formula	symmetry	case	functional	result
tetragonal Sc₂S	P4/nmm	under biaxial strain of -0.75% in the (100) plane	DFT-PBEsol	wavenumber of the lowest-lying optical phonon at the Brillouin zone centre (negative if imaginary) 98.65 1/cm
tetragonal EuOsRhSi₂	I4̄m2	-	DFT-r2SCAN	saturation magnetization 0.92 T; Fermi-level spin polarization 40 %
monoclinic Y₂Au₂Si₃	P2₁/m	neutral gold-on-silicon antisite (3-fold site), supercell of 28 atoms	r²SCAN+SOC	near-Fermi-level density of states (DOS, window half-width ≈ 0.4 eV) 0.266 states/eV per atom
rhombohedral CaAu₄ZnGa₂	R3̄m	-	DFT-r2SCAN	reflectivity (450 nm) 64 %; reflectivity (550 nm) 66 %; reflectivity (633 nm) 75 %; reflectivity (650 nm) 75 %